Calculated properties

| Crystal | Method | Unit cell volume (Z = 1) [Å³] | Volume per atom [Å³] |
|---|---|---|---|
| L10 FePt | DFT (LDA) | 26.00 | 13.00 |